First-principles data

We ran r2SCAN on intermetallic Sc$_2$PdPtGa$_4$ (Amm2) and found that its states at the Fermi level per eV per atom of its element (Sc 3d) is 0.71, its states at the Fermi level per eV per atom of its element (Pd 4d) is 0.15, its states at the Fermi level per eV per atom of its element (Pt 5d) is 0.18, its states at the Fermi level per eV per atom of its element (Ga 4s) is 0.023 and its states at the Fermi level per eV per atom of its element (Ga 4p) is 0.24. When ZrTiB4 (P6/mmm) is calculated with r2SCAN, the states at the Fermi level per eV per atom of its element (Zr 4d) is 0.19, the states at the Fermi level per eV per atom of its element (Ti 3d) is 0.32 and the states at the Fermi level per eV per atom of its element (B 2p) is 0.031. We ran r2SCAN on the lanthanum nickel gold antimonide La$_2$Ni$_3$AuSb$_4$ (P$\bar{4}$m2) and found that its states at the Fermi level per eV per atom of its element (La 5d) is 0.27, its states at the Fermi level per eV per atom of its element (La 4f) is 0.10, its states at the Fermi level per eV per atom of its element (Ni 3d) is 0.45, its states at the Fermi level per eV per atom of its element (Au 5d) is 0.075, its states at the Fermi level per eV per atom of its element (Sb 5s) is 0.027 and its states at the Fermi level per eV per atom of its element (Sb 5p) is 0.24. We ran r2SCAN on intermetallic Pd$_2$Zn (P2/m) and found that its states at the Fermi level per eV per atom of its element (Pd 4d) is 0.34 and its states at the Fermi level per eV per atom of its element (Zn 3d) is 0.006. When intermetallic Ru$_6$Ga$_5$Al (Cmmm) is calculated with r2SCAN, the states at the Fermi level per eV per atom of its element (Ru 4d) is 1.54, the states at the Fermi level per eV per atom of its element (Ga 4s) is 0.008, the states at the Fermi level per eV per atom of its element (Ga 4p) is 0.14 and the states at the Fermi level per eV per atom of its element (Al 3p) is 0.14. We ran r2SCAN on intermetallic WRhPt (Imm2) and found that its states at the Fermi level per eV per atom of its element (W 5d) is 0.63, its states at the Fermi level per eV per atom of its element (Rh 4d) is 0.48 and its states at the Fermi level per eV per atom of its element (Pt 5d) is 0.30. We ran r²SCAN+rVV10 on La6Sb3P2Se (C2/m) and found that its states at the Fermi level per eV per atom of its element (La 5d) is 0.33, its states at the Fermi level per eV per atom of its element (La 4f) is 0.042, its states at the Fermi level per eV per atom of its element (Sb 5s) is 0.001, its states at the Fermi level per eV per atom of its element (Sb 5p) is 0.073, its states at the Fermi level per eV per atom of its element (P 3p) is 0.050 and its states at the Fermi level per eV per atom of its element (Se 4p) is 0.034. When intermetallic HfNb$_5$ (Cmmm) is calculated with r2SCAN, the states at the Fermi level per eV per atom of its element (Hf 5d) is 1.15 and the states at the Fermi level per eV per atom of its element (Nb 4d) is 1.15. When the copper gold silicide Cu$_4$AuSi (Imma) is calculated with r2SCAN, the states at the Fermi level per eV per atom of its element (Cu 3d) is 0.10, the states at the Fermi level per eV per atom of its element (Au 5d) is 0.087 and the states at the Fermi level per eV per atom of its element (Si 3p) is 0.37. We ran r2SCAN on Ir2Pt (Immm) and found that its states at the Fermi level per eV per atom of its element (Ir 5d) is 1.30 and its states at the Fermi level per eV per atom of its element (Pt 5d) is 0.82. When the iron tin sulfide Fe$_3$Sn$_2$S$_2$ (R$\bar{3}$m) is calculated with r2SCAN, the states at the Fermi level per eV per atom of its element (Fe 3d) is 0.73, the states at the Fermi level per eV per atom of its element (Sn 5s) is 0.024, the states at the Fermi level per eV per atom of its element (Sn 5p) is 0.21 and the states at the Fermi level per eV per atom of its element (S 3p) is 0.15. When intermetallic Ta$_2$Be (I4/mcm) is calculated with r2SCAN, the states at the Fermi level per eV per atom of its element (Ta 5d) is 0.65. We ran r2SCAN on Sn$_2$InPt$_2$PdY$_3$ (Amm2) and found that its states at the Fermi level per eV per atom of its element (Y 4d) is 0.45, its states at the Fermi level per eV per atom of its element (Pd 4d) is 0.13, its states at the Fermi level per eV per atom of its element (Pt 5d) is 0.15, its states at the Fermi level per eV per atom of its element (In 5s) is 0.027, its states at the Fermi level per eV per atom of its element (In 5p) is 0.28 and its states at the Fermi level per eV per atom of its element (Sn 5s) is 0.029. When intermetallic YPdBi (P6$_3$mc) is calculated with r2SCAN, the states at the Fermi level per eV per atom of its element (Y 4d) is 0.14, the states at the Fermi level per eV per atom of its element (Pd 4d) is 0.029, the states at the Fermi level per eV per atom of its element (Bi 6s) is 0.005 and the states at the Fermi level per eV per atom of its element (Bi 6p) is 0.040. We ran r2SCAN on Mo12NiAl3 (Pmmm) and found that its states at the Fermi level per eV per atom of its element (Mo 4d) is 0.50, its states at the Fermi level per eV per atom of its element (Ni 3d) is 1.12 and its states at the Fermi level per eV per atom of its element (Al 3p) is 0.12. When HfTi4Te8 (C2) is calculated with r²SCAN+rVV10, the states at the Fermi level per eV per atom of its element (Hf 5d) is 0.54, the states at the Fermi level per eV per atom of its element (Ti 3d) is 1.21, the states at the Fermi level per eV per atom of its element (Te 5s) is 0.005 and the states at the Fermi level per eV per atom of its element (Te 5p) is 0.080.